Calculated properties

Q: What does DFT (r2SCAN) give for MgSc<sub>2</sub>ZrO<sub>6</sub> in Ibca, no. 73?
A: The shear modulus G is 85 GPa and the Young's modulus is 218 GPa.

Q: What does DFT (r2SCAN) give for Y<sub>5</sub>W<sub>2</sub>C<sub>7</sub> in Cmmm, no. 65?
A: The shear modulus G is 91.7 GPa, the Young's modulus is 230 GPa, the ν is 0.26, the mass per unit volume is 7.30 g/cm3, the bulk modulus is 157 GPa and the universal elastic anisotropy index is 0.84.

Q: What does DFT (r2SCAN) give for YMg<sub>2</sub>Pd in Cmcm, no. 63?
A: The shear modulus G is 28.1 GPa, the Young's modulus is 73.5 GPa, the ν is 0.31, the mass per unit volume is 4.61 g/cm3, the bulk modulus is 64.2 GPa and the universal elastic anisotropy index is 0.99.

Q: What does r2SCAN+rVV10 give for HgGa<sub>4</sub>As<sub>4</sub>S in R3m, no. 160?
A: The shear modulus G is 40 GPa and the Young's modulus is 101 GPa.

Q: What does DFT (r2SCAN) give for LaHfNi<sub>2</sub>Si<sub>2</sub> in P-3m1, no. 164?
A: The shear modulus G is 70.5 GPa, the Young's modulus is 178 GPa, the ν is 0.26, the mass per unit volume is 7.73 g/cm3, the bulk modulus is 123 GPa and the universal elastic anisotropy index is 0.34.

Task: estimate the DFT (r2SCAN) result for LaIr<sub>3</sub>B<sub>2</sub> in P6/mmm, no. 191.
Answer: shear modulus G 114 GPa and Young's modulus 296 GPa

Q: What does r2SCAN+rVV10 give for RbMgAuSe<sub>2</sub> in Cmme, no. 67?
A: The shear modulus G is 9.5 GPa, the Young's modulus is 25.3 GPa, the ν is 0.33, the mass per unit volume is 5.59 g/cm3, the bulk modulus is 25.3 GPa and the universal elastic anisotropy index is 1.9.

Q: What does r2SCAN+rVV10 give for Au3NbTe4 in P-43m?
A: The shear modulus G is 18.6 GPa, the Young's modulus is 47.0 GPa, the ν is 0.27, the mass per unit volume is 8.29 g/cm3, the bulk modulus is 33.5 GPa and the universal elastic anisotropy index is 0.03.

Task: estimate the DFT (r2SCAN) result for Ti<sub>5</sub>Te<sub>4</sub> in I4/m, no. 87.
Answer: shear modulus G 28.1 GPa, Young's modulus 68.4 GPa, ν 0.22, mass per unit volume 5.97 g/cm3, bulk modulus 38.9 GPa and universal elastic anisotropy index 1.1

Task: estimate the r2SCAN+rVV10 result for YSb<sub>3</sub>Se<sub>6</sub> in P2<sub>1</sub>/m, no. 11.
Answer: shear modulus G 14 GPa and Young's modulus 36 GPa

Q: What does DFT (r2SCAN) give for ZrRh<sub>2</sub>Ir in P4/mmm, no. 123?
A: The shear modulus G is 135 GPa, the Young's modulus is 343 GPa, the ν is 0.27, the mass per unit volume is 13.3 g/cm3, the bulk modulus is 249 GPa and the universal elastic anisotropy index is 0.47.

Q: What does DFT (r2SCAN) give for Y2FeCuC in P4/mmm?
A: The shear modulus G is 57.4 GPa, the Young's modulus is 144 GPa, the ν is 0.26, the mass per unit volume is 5.70 g/cm3, the bulk modulus is 98.9 GPa and the universal elastic anisotropy index is 1.3.